With hybrid DFT (HSE06), we obtain for Ca<sub>2</sub>AsI (Fd-3m) a cell volume (64 atoms) of 1979 Å³.

With vdW-DF3-opt2, we obtain for dititanium carbide (R-3m) a cell volume (hexagonal axes, Z = 3) of 116.5 Å³.

Calculations on ScInO<sub>2</sub>Se (P2/m) with PET-OMAD-S (machine-learned potential) yield a cell volume (5 atoms) of 83.08 Å³.

With DFT (LDA), we obtain for ZrNbAlC (zirconium niobium aluminum carbide) (P-6m2) a cell volume of 121.0 Å³ and a number of atoms in the cell of 8.

With DFT (LDA), we obtain for germanium(II) selenide (F-43m) a cell volume of 241.8 Å³, a number of atoms in the cell of 8 and a volume per atom of 30.23 Å³.

With DFT (r2SCAN), we obtain for intermetallic PtAu<sub>4</sub>Ag (Cmc2<sub>1</sub>) a cell volume of 409.4 Å³ and a number of atoms in the cell of 24.

With DFT-PBE, we obtain for KCdCO<sub>3</sub>F (P-6m2) a cell volume of 102.9 Å³ and a number of formula units Z of 1.

Calculations on ZrPtGe (zirconium platinum germanide) (P6<sub>3</sub>mc) with DFT (r2SCAN) yield a cell volume of 108.0 Å³ and a number of atoms in the cell of 6.

Calculations on Ba<sub>3</sub>Ca<sub>2</sub>Si<sub>2</sub>N<sub>6</sub> (C2/c) with hybrid DFT (HSE06) yield a cell volume of 889.7 Å³, a number of formula units Z of 4 and a volume per atom of 17.11 Å³.

With PET-MAD-S 1.6 (machine-learned potential), we obtain for zinc-blende gallium mononitride (F-43m) a cell volume (8 atoms) of 90.98 Å³.

With PET-OMat-S (machine-learned potential), we obtain for CuAu-type NiPt a cell volume (2 atoms) of 26.63 Å³ and a volume per atom of 13.32 Å³.

Calculations on Ba<sub>2</sub>RuH<sub>6</sub> (barium ruthenium hydride) (Fm-3m) with r2SCAN+rVV10 yield a cell volume of 509.0 Å³ and a number of atoms in the cell of 36.

With DFT (r2SCAN), we obtain for La<sub>4</sub>Ni<sub>14</sub>Br (lanthanum nickel bromide) (Cmmm) a cell volume (38 atoms) of 649.4 Å³.

Calculations on La<sub>4</sub>PtTe<sub>3</sub> (lanthanum platinum telluride) (Cmmm) with DFT (r2SCAN) yield a cell volume of 529.6 Å³ and a number of atoms in the cell of 16.

Calculations on Rh5Cu (P4/mmm) with PET-OMat-S (machine-learned potential) yield a cell volume of 82.42 Å³, a number of formula units Z of 1 and a volume per atom of 13.74 Å³.

With LAK, we obtain for Pb4V2O4(Se2O5)(SeO3)4 (Fdd2) a cell volume (Z = 8) of 4140 Å³.

With DFT (LDA), we obtain for intermetallic AuPd<sub>2</sub>In (P-3m1) a cell volume (4 atoms) of 64.76 Å³ and a volume per atom of 16.19 Å³.

With DFT (r2SCAN), we obtain for TaBeGa (C2/m) a cell volume (12 atoms) of 158.0 Å³.

Calculations on SnPb<sub>2</sub>S<sub>3</sub> (tin lead sulfide) (Immm) with LAK yield a cell volume of 330.1 Å³, a number of formula units Z of 2 and a volume per atom of 27.51 Å³.

Calculations on BaCu<sub>2</sub>O<sub>2</sub> (barium copper oxide) (I4<sub>1</sub>/amd) with DFT (r2SCAN) yield a cell volume of 329.7 Å³ and a number of formula units Z of 4.

Calculations on La<sub>2</sub>PO<sub>2</sub> (Cmce) with DFT (r2SCAN) yield a cell volume (Z = 8) of 887.6 Å³ and a volume per atom of 22.19 Å³.

Calculations on Li<sub>4</sub>Ba<sub>3</sub>Cu<sub>2</sub>Ge<sub>2</sub>SiS<sub>12</sub> (C2) with DFT (r2SCAN) yield a cell volume of 1072 Å³, a number of atoms in the cell of 48 and a volume per atom of 22.34 Å³.

With DFT-PBEsol, we obtain for CoAg (P3m1) a cell volume of 54.65 Å³, a number of formula units Z of 2 and a volume per atom of 13.66 Å³.

Calculations on Ge3S3Se2Te (P3m1) with rVV10 yield a cell volume of 206.1 Å³ and a number of formula units Z of 1.

Calculations on Pt3TeO6 (R3) with CHGNet 0.3.0 (machine-learned potential) (remark: doubtful: it relaxed to a cell whose proportions differ from the given one's by over 8%) yield a cell volume (hexagonal axes) of 439.7 Å³ and a number of formula units Z of 3.

With hybrid DFT (HSE06), we obtain for Sr<sub>9</sub>Cu<sub>2</sub>Zn<sub>4</sub>O<sub>14</sub> (strontium copper zinc oxide) (C2/m) a cell volume of 896.1 Å³, a number of atoms in the cell of 58 and a volume per atom of 15.45 Å³.

With CHGNet 0.3.0 (machine-learned potential), we obtain for BaSnO2S (P4/mmm) a cell volume (5 atoms) of 92.84 Å³.

With DFT (r2SCAN), we obtain for CsNaSe (cesium sodium selenide) (P6<sub>3</sub>/mmc) a cell volume (6 atoms) of 214.7 Å³.

With MACE-MPA-0 (machine-learned potential), we obtain for rock-salt LaTe (Fm-3m) a cell volume of 272.8 Å³ and a number of atoms in the cell of 8.

Calculations on Mg<sub>2</sub>Cd<sub>3</sub>S<sub>2</sub>Te<sub>3</sub> (Imm2) with DFT-PBEsol yield a cell volume of 588.9 Å³ and a number of formula units Z of 2.

Calculations on Ta<sub>3</sub>Si<sub>2</sub> (tantalum silicide) (P4/mbm) with vdW-DF-cx yield a cell volume (10 atoms) of 155.4 Å³ and a volume per atom of 15.54 Å³.

With MACE-MPA-0+D3(BJ) (machine-learned potential), we obtain for AgCoSe2 (C2/m) a cell volume of 153.9 Å³ and a number of atoms in the cell of 8.